Simulation summary

Ag1 As1 Cu1 O2 P1 Th2 (Pm), (2+2) SL | PBEsol | density of electronic states g(E) within roughly 0.4 eV on either side of the Fermi level: 0.046 states/eV per atom
ordered SnSe0.5S1.5 (R-3m) | r2SCAN + SOC | energy separation of the spin-split valence bands: 0.00 meV | spin-splitting coefficient α_VB: 0.00 eV Å | conduction-band spin splitting Δ_c: 0.00 meV | spin-splitting coefficient α for conduction electrons: 0.00 eV Å
I4/mmm Pt2Si(100) on P21/c HfO2(111) | r2SCAN+rVV10 (remark: this method failed a lab check: work of separation) | work of separation: 1.46 J/m^2
Au3 Cu5 (Cmmm) | r2SCAN (remark: without LO-TO splitting) | highest-frequency Γ mode without LO–TO splitting: 205 cm-1
Na1 S2 Tb1 (R-3m) | r2SCAN | phonon contribution to the Helmholtz free energy (T = 50 K): 33 meV/atom | phonon contribution to the Helmholtz free energy (T = 100 K): 29 meV/atom | phonon contribution to the Helmholtz free energy (T = 200 K): 12 meV/atom | phonon contribution to the Helmholtz free energy (T = 298 K): -17 meV/atom | phonon contribution to the Helmholtz free energy (T = 600 K): -146 meV/atom | phonon contribution to the Helmholtz free energy (T = 1000 K): -377 meV/atom
Ag1 As4 Cu3 Sr2 (P-4m2) | HSE06 | density of electronic states g(E) within roughly 0.4 eV on either side of the Fermi level: 0.274 states/eV per atom
N4 Ta2 Ti3 (P-3m1) | r2SCAN | shear modulus G: 157 GPa | Young's modulus (Y): 401 GPa
Al3 Cu2 Ru1 (P4/mmm) | r2SCAN (remark: metallic, and in good metals electrons carry most of the heat) | κ_el at 300 K from the Wiedemann–Franz relation: 110 W/m-K | ratio of bulk modulus to shear modulus: 1.73 | longitudinal sound velocity: 6.57 km/s | shear-wave speed c_s: 3.75 km/s | mean sound velocity v_m: 4.17 km/s | Debye characteristic temperature: 526 K | κ_min: 1.4 W/m-K
Ir2 Te4 Zn1 (Fd-3m) | HSE06 | calculated min. direct gap: 1.364 eV
Al2 O7 Si2 (C2/c), temperature: 600 K | r2SCAN | cutoff frequency for 50% of the phonon heat transport in 100 nm grains: 117 cm-1 | cutoff frequency for 90% of the phonon heat transport in 100 nm grains: 437 cm-1
Cd3 Na1 Rb1 S4 (Cm) | r2SCAN + SOC | energy separation of the spin-split valence bands: 2 meV | conduction-band spin splitting Δ_c: 0.00 meV
amorphous Fe78B12W10 | r2SCAN (remark: a learned potential made the glass) | c_v (harmonic, 100 K): 0.194 J/(g K) | c_v (harmonic, 150 K): 0.267 J/(g K) | c_v (harmonic, 200 K): 0.308 J/(g K) | c_v (harmonic, 250 K): 0.333 J/(g K) | c_v (harmonic, 300 K): 0.349 J/(g K) | c_v (harmonic, 400 K): 0.367 J/(g K)
Ga2AlN3 (Imm2) | r2SCAN | NLO coefficient d_powder: 2.67 pm/V | maximum SHG coefficient d for parallel pump and harmonic polarizations: 3.71 pm/V | Miller δ: 0.042 pm/V
chalcopyrite BeGeP2 | r2SCAN | average electron effective mass: 0.41 m₀
Ag1 Cr1 Sr1 Te3 (P2_1/m) | r2SCAN+rVV10 | distance to the convex hull: 54 meV/atom | E_coh: 3.57 eV per atom | ρ: 6.41 g/cm^3 | formation energy with SOC: -0.831 eV per atom
C14H24N6Rb2 (P-1) | HSE06 | calculated bandgap energy: 1.36 eV
LaFeSiN (P4/nmm) | r2SCAN | shear modulus G: 68.4 GPa | Young's modulus (Y): 176 GPa | Poisson's ratio (μ): 0.29 | ρ: 6.32 g/cm^3 | hydrostatic bulk modulus: 136 GPa | universal elastic anisotropy (A_U): 0.61
I5 Nb1 (P-1) | vdW-DF2 | heat of formation: -0.49 eV per atom; vs expt.: I5 Nb1 (phase not stated): formation enthalpy -0.4669 eV/atom (298 K)
Cs2NaCeF6 (Fm-3m) | r2SCAN+U | mean atoms-in-molecules (AIM) charge on Cs: 0.91 e | mean atoms-in-molecules (AIM) charge on Na: 0.91 e | mean atoms-in-molecules (AIM) charge on Ce: 2.27 e | mean atoms-in-molecules (AIM) charge on F: -0.83 e
Sc2SiO5 (I41/amd) | r2SCAN | calculated widest DOS gap near the Fermi level E_F: 3.228 eV | calculated occupied-unoccupied gap: 3.228 eV
C2 Mg1 O6 Sn1 (R-3), neutral C-site vacancy, simulation box of 40 atoms | HSE06 | average nearest-neighbor outward relaxation at the defect site: 0.355 angstrom | max. displacement of host atoms: 0.942 angstrom
Hf1 O1 Ti1 (P2/m), (1+1) SL | r2SCAN | average volume per atom: 13.7 A^3/atom
Co1 O9 Ra3 Ta2 (P-3m1) | r2SCAN+U | magnetic moment per atom: 0.00 μB/atom
Ga1 Ge2 Mg1 Y1 (P3m1) | r2SCAN | avg. Im ε_inter for λ from 800 to 2500 nm: 17